Computed values

[r2SCAN+rVV10 with HSE06 band edges] film of Sr2PdO3(001) on Ac2O3(0001): valence-band edge of Sr2PdO3 above that of Ac2O3 = 0.175 eV, conduction-band edge of Sr2PdO3 above that of Ac2O3 = -2.68 eV